Simulation summary

Q: What does HSE06 give for tetragonal TaZn2Si (P4/mmm, tetragonal)?
A: The unit-cell volume is 58.87 Å³ and the number of atoms in the cell is 4.

Q: What does LDA give for rock-salt LaSe?
A: The unit-cell volume (Z = 4) is 213.6 Å³.

Q: What does rVV10 give for monoclinic SiP (Cm, monoclinic)?
A: The cell volume V (Z = 4) is 167.9 Å³.

Task: estimate the r2SCAN result for C15 ScFe2.
Answer: conventional cell volume 347.8 Å³ and number of atoms in the cell 24

Task: estimate the r2SCAN result for orthorhombic Sr2Pd2Pt (Immm, orthorhombic).
Answer: conventional cell volume (Z = 2) 231.2 Å³

Q: What does PET-OMat-S (machine-learned potential) give for orthorhombic LaCrB4 (Cmmm, orthorhombic)?
A: The unit cell volume is 260.1 Å³ and the number of atoms in the cell is 24.

Task: estimate the PBEsol result for Hf5C5O2 (C2/m).
Answer: unit cell volume 283.0 Å³ and number of formula units Z 2

Task: estimate the r2SCAN result for KLiZn2O3 (P42/mnm).
Answer: unit cell volume 348.6 Å³ and number of atoms in the cell 28

Q: What does HSE06 give for α-PbO2-type SnO2 (Pbcn)?
A: The unit-cell volume is 142.0 Å³ and the number of formula units Z is 4.

Task: estimate the r2SCAN result for Ba4Se3S5 (P1).
Answer: cell volume V 375.9 Å³ and number of atoms in the cell 12

Task: estimate the HSE06+D3 result for triclinic Cd2HfCl6 (P-1, triclinic).
Answer: unit cell volume 227.4 Å³ and number of formula units Z 1

Task: estimate the r2SCAN result for AgSeCN (R3m).
Answer: unit cell volume (hexagonal axes) 307.3 Å³, number of formula units Z 3 and volume per atom 25.61 Å³

Task: estimate the r2SCAN result for tetragonal TiPd9Sb2 (P4/mmm, tetragonal).
Answer: unit cell volume (Z = 1) 189.0 Å³ and volume per atom 15.75 Å³

Task: estimate the HSE06 result for D022 TaPd3.
Answer: unit cell volume (Z = 2) 120.8 Å³

Task: estimate the r2SCAN+U result for monoclinic RbFe(SO4)2 (C2/m, monoclinic).
Answer: unit-cell volume 371.8 Å³, number of formula units Z 2 and volume per atom 15.49 Å³

Task: estimate the r2SCAN result for orthorhombic Pd3In (Pmmn, orthorhombic).
Answer: conventional cell volume (Z = 2) 127.9 Å³